Calculated properties

Within r2SCAN, tetragonal CuHg$_{2}$InTe$_{4}$ (space group I$\bar{4}$2m) (temperature: 300) is found to have a Γ$_{4ph}$/Γ$_{total}$ of heat-carrying phonons (r2SCAN, 300 K) of 27 % and a Λ$_{50}$ at 300 K (phonon BTE, r2SCAN) of 36.3 nm.